First-principles data

| compound | experiment | functional | characteristic Debye temperature Θ [K] |
|---|---|---|---|
| Er3Al5O12 garnet | Debye temperature 630 K | HSE06+D3 | 646 |